DFT results

[hybrid DFT (HSE06)] hexagonal La2O3 [P-3m1], Y on La's site next to Zr on La's site: binding energy Eb for (Y_La-Zr_La)• formed from Y_La× + Zr_La• (> 0 is attractive) = 0.18 eV, binding energy Eb for (Y_La-Zr_La)′ formed from Y_La× + Zr_La′ (> 0 is attractive) = 0.22 eV